We ran r2SCAN meta-GGA on BaZnGe in P63/mmc and found that its interband ε_2 averaged over 800–2500 nm is 13.
When TaPd5Zn4 intermetallic in P4/mmm is calculated with r2SCAN meta-GGA, the density of states N(E) averaged over approximately E_F ± 0.2 eV is 0.318 states/eV per atom, the G_H is 66.91 GPa, the E_VRH is 177.6 GPa, the c11 is 281.8 GPa, the c12 is 93.82 GPa and the c13 is 146.9 GPa.
When CsBa2BiI2 (cesium barium bismuth iodide) in P-3m1 is calculated with r2SCAN+rVV10, the bulk modulus B_0 is 18 GPa.
When RbBrCl6 in C2/m is calculated with r2SCAN+rVV10, the volume is 30.8 Å^3/atom.
When NbIBr3Cl in P-1 is calculated with r2SCAN+rVV10, the main component V_zz of the EFG tensor at Nb is -9.56 ×10²¹ V/m², the asymmetry parameter of the electric field gradient at Nb is 0.31, the magnitude of the Nb quadrupole coupling constant is 73.9 MHz, the position of the highest-frequency peak in the niobium NQR spectrum is 12.2 MHz, the main component V_zz of the EFG tensor at I is 23.3 ×10²¹ V/m² and the asymmetry parameter of the electric field gradient at I is 0.83.
When RbNaCe2S4 (rubidium sodium cerium sulfide) in Imma is calculated with HSE06 hybrid DFT, the calculated E_gap is 2.48 eV.
When V3MoO6 (vanadium molybdenum oxide) in R3 is calculated with r2SCAN+U, the B/G ratio is 3.47, the longitudinal wave velocity is 7.44 km s⁻¹, the speed of sound (transverse waves) is 3.40 km s⁻¹, the average speed of sound is 3.83 km s⁻¹, the T_Debye is 519 K and the minimum lattice thermal conductivity κ_min is 1.6 W/mK.
When La2Ru5Ga9 in I4/mmm is calculated with r2SCAN meta-GGA, the density of states at the Fermi energy is 0.25 per eV per atom.
We ran r2SCAN+rVV10 on C16H12BrFO2S in P-1 and found that its magnitude of the Br quadrupole coupling constant is 542 MHz, its position of the highest-frequency peak in the bromine NQR spectrum is 271 MHz, its main component V_zz of the EFG tensor at F is 27.2 ×10²¹ V/m² and its asymmetry parameter of the electric field gradient at F is 0.19.
When Ni3O8 in R-3 is calculated with r2SCAN meta-GGA, the shear modulus G is 82 GPa and the Young's modulus (Y) is 207 GPa.
When Sr2MnN3 (strontium manganese nitride) in Cmce is calculated with r2SCAN meta-GGA, the main component V_zz of the EFG tensor at Mn is 0.95 ×10²¹ V/m², the asymmetry parameter of the electric field gradient at Mn is 0.64, the magnitude of the Mn quadrupole coupling constant is 7.62 MHz and the position of the highest-frequency peak in the manganese NQR spectrum is 2.14 MHz.
We ran r2SCAN+U on Li4Ni3MnP4O16 in Pm and found that its maximum atomic magnetic moment μ_max is 4.21 μB, its J_s is 0.12 T and its energy of the lowest non-ferromagnetic order relative to the ferromagnetic state is -11 meV per magnetic atom.
When Ba2InNpS6 (barium indium neptunium sulfide) in P2_1/c is calculated with r2SCAN meta-GGA, the bulk modulus B_0 is 63 GPa.
We ran rVV10 on C4H4O2 in P2_1 and found that its E_form is -0.36 eV atom⁻¹.
When SrAgScS3 (strontium silver scandium sulfide) in P2_1/m is calculated with r2SCAN meta-GGA, the energy above hull (E_hull) is 45 meV atom⁻¹, the atomization energy per atom is 4.67 eV atom⁻¹ and the theoretical density is 4.27 g/cm^3.
When a N atom occupying an O lattice site (N(O)) in MgCaSi2O6 diopside (site 8f at 0.15 0.02 0.0, in the growth that favours it most) is calculated with r2SCAN with HSE06 band edges, the formation energy E_f of the defect with charge +2 for a Fermi level at the top of the valence band is 0.38 eV, the formation energy E_f of the defect with charge +1 for a Fermi level at the top of the valence band is 1.17 eV, the formation energy E_f of the defect with charge 0 for a Fermi level at the top of the valence band is 2.23 eV and the formation energy E_f of the defect with charge -1 for a Fermi level at the top of the valence band is 4.45 eV.
When ordered Hf2Se2.5S0.5 in C2/m is calculated with r2SCAN meta-GGA, the density of states at the Fermi level with spin-orbit coupling is 0.21 per eV per atom.
We ran r2SCAN with spin–orbit coupling on CB electrons in ordered Ba0.5Sr0.5Te in R-3m and found that its thermopower at room temperature for a doping level of 1e+18 cm⁻³ is -486 μV/K, its thermopower at room temperature for a doping level of 1e+19 cm⁻³ is -291 μV/K, its thermopower at room temperature for a doping level of 1e+20 cm⁻³ is -118 μV/K and its thermopower at room temperature for a doping level of 1e+21 cm⁻³ is -30 μV/K.
We ran r2SCAN meta-GGA on Ti6IrPd intermetallic in Pm-3 (remark: metallic, and in good metals electrons carry most of the heat) and found that its B/G ratio is 3.16, its longitudinal wave velocity is 5.43 km s⁻¹, its speed of sound (transverse waves) is 2.56 km s⁻¹, its average speed of sound is 2.88 km s⁻¹, its T_Debye is 341 K and its minimum lattice thermal conductivity κ_min is 0.93 W/mK.
When CB electrons in NbSr2O3N in Cmcm is calculated with HSE06 with spin–orbit coupling, the maximum power factor divided by relaxation time at room temperature is 9.6 ×10¹⁰ W/(m K² s), the maximum power factor divided by relaxation time at 600 K is 18 ×10¹⁰ W/(m K² s) and the maximum power factor divided by relaxation time at 900 K is 27 ×10¹⁰ W/(m K² s).
We ran r2SCAN+rVV10 on non-crystalline (B0.5Y0.32Al0.18)2O3 (remark: a learned potential made the glass) and found that its harmonic specific heat at 100 K is 0.241 J g⁻¹ K⁻¹, its harmonic specific heat at 150 K is 0.366 J g⁻¹ K⁻¹, its harmonic specific heat at 200 K is 0.466 J g⁻¹ K⁻¹, its harmonic specific heat at 250 K is 0.549 J g⁻¹ K⁻¹, its harmonic specific heat at room temperature is 0.616 J g⁻¹ K⁻¹ and its harmonic specific heat at 400 K is 0.717 J g⁻¹ K⁻¹.
We ran r2SCAN+rVV10 with HSE06 band edges on the monoclinic ZrSe3 (001)/cubic AlAs (100) heterointerface and found that its valence band step from AlAs to ZrSe3 is -0.416 eV and its conduction band step from AlAs to ZrSe3 is -1.45 eV.
We ran r2SCAN with HSE06 band edges on a Li atom occupying a Mg lattice site (Li(Mg)) in ordered Mg0.5Zn0.5S in P-4m2 and found that its PL band width W(300 K) for electron capture by the 0 state is 0.43 eV.
We ran DFT (PBEsol) on InVO4 (indium vanadium oxide) in Cmcm (+1.5% biaxial strain in the (100) plane, other dimensions held) and found that its lowest optical phonon frequency at Γ (imaginary shown as negative) is 103.8 cm^-1, its mean electronic dielectric constant ε_∞ is 4.133 and its zero-frequency electronic refractive index (directional average) is 2.033.